Compound & Symmetry & Method & Remark & ωLO,max [cm-1] \\
\hline
Rb3BAs2 & C2/c & r²SCAN and r²SCAN+rVV10 & - & 1025 \\
tetragonal LaAg₅F₈ & No. 119 & r²SCAN & has imaginary modes & 378 \\
low-temperature monoclinic barium bismuthate & No. 14 & r²SCAN & - & 526 \\
PbBi4Te7 & P-3m1 & r²SCAN and r²SCAN+rVV10 & - & 142 \\
orthorhombic Ca₂AgGaF₈ & No. 65 & r²SCAN & - & 573 \\
monoclinic Sr₂TaN₃ & No. 15 & r²SCAN & - & 966 \\
triclinic ZnNi₉O₁₀ & No. 2 & r²SCAN+U and HSE06 & - & 591 \\
monoclinic Li₂NbO₃ & No. 12 & r²SCAN & - & 763 \\
tetragonal zinc dibromide (ZnBr₂) & No. 142 & r²SCAN and r²SCAN+rVV10 & - & 243 \\
Cu8Fe2O5(PO4)4 & C2 & r²SCAN+U and HSE06 & - & 1139 \\
SrCaLaSbO6 & Pc & r²SCAN & - & 688 \\
PdIn6Ga2O8 & Fm-3m & r²SCAN & - & 571 \\